First-principles data

Formula & Symmetry & Case & Theory & Remark & Result \\
\hline
C10H12O3N2 & P1 & - & r2SCAN+rVV10 & - & 24 component of the elastic stiffness tensor in Voigt notation 0.2 GPa; 25 component of the elastic stiffness tensor in Voigt notation 1.3 GPa; 26 component of the elastic stiffness tensor in Voigt notation 5.7 GPa; 34 component of the elastic stiffness tensor in Voigt notation -2.4 GPa; 35 component of the elastic stiffness tensor in Voigt notation 2.8 GPa; 36 component of the elastic stiffness tensor in Voigt notation 0.2 GPa \\
CoLuGe$_{3}$ & I4mm, #107 & - & HSE06 & - & DOS within ~0.2 eV of E$_{F}$ 0.222 states/eV per atom \\
MnCmO3 & Pnma & - & HSE06 & - & calculated lowest direct bandgap 1.74 eV; bandgap calculated with spin–orbit coupling (SOC) 1.74 eV \\
NaO$_{2}$Cl & C2/c, #15 & - & PBEsol & - & cell volume per atom 15.0 Å³ per atom \\
Fe4Co3 & R-3m & - & r2SCAN + SOC & - & MAE per unit volume -0.24 MJ/m³; μ₀M_spin 2.44 T \\
GaNbI8 & Cmcm & (110) surface & r2SCAN+U & - & surface energy 0.04 J/m2 \\
SnCuSbSe$_{3}$ & P2$_{1}$/m, #11 & - & r2SCAN + SOC & The undoped crystal's own electrons and holes change the coefficient by 10 μV/K or more up to 10¹⁹ per cm³ at 600 K and up to 10²⁰ at 900 K, and the second set's often at heavier doping and lower temperature too. Those values, of which some even have their sign reversed, hang on the gap, and on giving electrons and holes the same relaxation time. r2SCAN usually makes a gap too narrow. HSE06 gives these bands a gap of 0.66 eV & undoped electrical conductivity over relaxation time along the best-conducting direction at room temperature 0.0023 ×10¹⁸ per Ω m s; undoped electrical conductivity over relaxation time along the best-conducting direction at 600 K 0.42 ×10¹⁸ per Ω m s; undoped electrical conductivity over relaxation time along the best-conducting direction at 900 K 2.8 ×10¹⁸ per Ω m s; second-highest principal conductivity over scattering time at room temperature without doping 0.0018 ×10¹⁸ per Ω m s; second-highest principal conductivity over scattering time at 600 K without doping 0.30 ×10¹⁸ per Ω m s; second-highest principal conductivity over scattering time at 900 K without doping 2.0 ×10¹⁸ per Ω m s \\
In$_{2}$Y$_{4}$O(001) & I4/mmm, #139 & terminated by Y over In & r2SCAN & - & surface energy 0.75 J/m2 \\
CaN$_2$Nb & #166 & - & r2SCAN & - & 400–700 nm absorption cross section per volume of a sphere in water in the small-particle limit 15 μm²/μm³; 700–1350 nm absorption cross section per volume of a sphere in water in the small-particle limit 19 μm²/μm³ \\
Pm-3m ScAl3(110) on P-3m1 CaMg2N2(10-11) & - & - & r2SCAN+rVV10 & - & d$_{min}$ (film–substrate) 1.84 Å; interfacial dipole 2.50 eV \\
Al$_{2}$Co$_{3}$Hf & P4/mmm, #123 & - & SevenNet-0 (machine-learned potential) & without LO-TO splitting & top zone-centre optical mode 356 1/cm \\
Al$_{2}$Cu$_{7}$Y$_{3}$ & R-3m, #166 & - & r2SCAN & - & minimum Cu–Al interatomic distance 2.50 Å; nearest-neighbour Cu–Cu distance 2.57 Å; minimum Y–Cu interatomic distance 2.99 Å; minimum Y–Al interatomic distance 3.02 Å \\
HoSeF & Pnma, #62 & temperature: 300 K & r2SCAN & - & cubic anharmonic force as a percentage of the harmonic force at classical thermal displacements 18; Γ$_{4ph}$ as a percentage of Γ$_{total}$ for heat-carrying phonons 14; coherence contribution to lattice thermal conductivity in percent 4 \\
Rb4Np3SbTe8 & R-3m & - & r2SCAN+rVV10 & - & energy above the convex hull 6 meV atom⁻¹; energy of cohesion 3.78 eV/atom; density 5.93 g/cc; spin-orbit-corrected formation energy per atom -1.174 eV/atom \\
Rh$_{2}$MgSc & P4/mmm, #123 & - & r2SCAN & - & 400–700 nm absorption cross section per volume of a sphere in water in the small-particle limit 23 μm²/μm³; 700–1350 nm absorption cross section per volume of a sphere in water in the small-particle limit 5.5 μm²/μm³ \\
CuPt$_{2}$Ta & Pmmm, #47 & - & r2SCAN & without LO-TO splitting & top zone-centre optical mode 189 1/cm \\